DFT results

1. CsK₂RhO₂ [I4/mmm, tetragonal], +3% biaxial strain in the (001) plane, other dimensions held: hybrid DFT (HSE06) largest spin moment on one atom 1.471 μB, energy relative to the unstrained cell 6.933 meV/atom, mean in-plane stress, positive in tension 1.595 GPa
2. Ni₃Sn [I4/mmm, tetragonal]: HISS lowest optical phonon at the zone centre (negative if imaginary) 170.9 cm⁻¹
3. Na₂AgPdO₄ [P2/m, monoclinic]: DFT (r2SCAN) net moment 0.00 μB per atom
4. ordered HfGa₀.₅Al₁.₅ [R3̄m, rhombohedral]: hybrid DFT (HSE06) energy of formation -0.50 eV per atom